Computed values

formula & symmetry & case & theory & MLIP molecular adsorption energy of H2O (MLIP-relaxed structures) [eV] \\
\hline
Bi3In5O & No. 140 & (0 0 1) facet & PET-MAD & -0.29 \\